(10-14)-oriented rhombohedral Th-Sc-Fe compound ThSc2Fe9 surface [R-3m] by r2SCAN meta-GGA -> WF 3.47 eV
(10-10)-oriented hexagonal Y-Pt-In compound YPt2In surface [P63/mmc], half a layer of In termination above YPt2 by r2SCAN meta-GGA -> WF 3.95 eV
hexagonal ruthenium niobium sulfide (RuNb3S6) [P6322], (10-10) face, Nb2S4 termination above RuNb2S4 by r2SCAN meta-GGA -> WF 4.28 eV
orthorhombic scandium zirconium oxide (Sc2ZrO) [Cmmm], (100) face by r2SCAN meta-GGA -> WF 3.53 eV
(010)-oriented orthorhombic Hf-Al compound Hf2Al3 surface [Fdd2], Hf termination above Al by r2SCAN meta-GGA -> WF 3.34 eV
(110)-oriented cubic Ce-In compound CeIn3 surface [Pm-3m] by r2SCAN meta-GGA -> WF 3.76 eV
(110)-oriented tetragonal Mg-Hg compound MgHg2 surface [I4/mmm] by DFT (PBEsol) -> WF 4.02 eV
monoclinic chromium manganese hydride (Cr2Mn3H5) [C2/m], (010) face by r2SCAN meta-GGA -> WF 4.11 eV